DFT results

Within r2SCAN, Al3 Cu1 Pt1 [P3m1, trigonal] is found to have a unit-cell volume of 77.02 Å³ and a number of formula units Z of 1. Within PBEsol, Cd1 Cl1 O2 Sb1 [P2₁/m, monoclinic] is found to have a unit-cell volume (Z = 2) of 177.5 Å³ and a volume per atom of 17.75 Å³.